Calculated properties

crystal; symmetry; case; method; remark; result; observed
Pt2Si; No. 139; -; SevenNet-l3i5 (machine-learned potential); doubtful: this method may have relaxed the cell to another structure than the given one; lowest Γ-point phonon frequency excluding acoustic modes (imaginary reported as negative) 127.4 cm^-1; -
rhombohedral KIO3; -; -; DFT (r2SCAN); -; "hole self-trapping energy 0.09 eV; self-trapped hole (STH) level above Ev 0.83 eV"; -
CsRbPtC2; P-3m1; -; hybrid DFT (HSE06); -; computed E_gap 1.87 eV; -
Li4Rh2HgSi; R3m; Ge substituting for Si, 1 in 4; DFT-PBE; doubtful: it includes the strain energy of another functional's geometry; energy of substitution 0.26 eV; -
rhombohedral Al4C3; -; -0.8% biaxial strain in the (0001) plane; DFT-PBEsol; -; computed E_gap 1.22 eV; unstrained Al4C3 (R-3m): band gap 3.0 eV (approximate value)
LaFe2P2; I4/mmm; -; r2SCAN+rVV10; -; net magnetic moment μ 0.00 μB per atom; -
SrMg6Si4; No. 167; -; DFT (r2SCAN); -; ΔHf -0.05 eV per atom; -
Ba2Ru2AuB2; I4/mmm; -; DFT-PBEsol; -; net magnetic moment μ 0.00 μB per atom; -
Th2Al2C3; No. 12; wavelength: 633, thickness: 10; r2SCAN, for the best-conducting or the mean polarisation; -; energy of the lowest-lying plasmon mode for the most conducting or the mean polarization 16.55 eV; -
ScCo2In; Fm-3m; -; DFT (r2SCAN); -; bulk modulus 101 GPa; -
CaZrB2O6; No. 12; -; r2SCAN+rVV10; -; atomic volume 10.2 Å³/atom; -
YAlO3; No. 167; -; GW (G0W0 from PBEsol); -; computed E_gap 7.24 eV; -